Calculated properties

According to r²SCAN+U, Ba4Y2Cu5FeO14 in Cmmm has an elastic constant C<sub>44</sub> of 45.2 GPa, an elastic constant C<sub>55</sub> of 96.3 GPa and an elastic constant C<sub>66</sub> of 58.8 GPa.